Computed values

compound; space group; method; result
Ni9Ge; P4/m, No. 83; r²SCAN; net moment 5.09 μB/formula unit
CoVO4; Cc; r2SCAN+U; net magnetic moment per formula unit 0.00 μB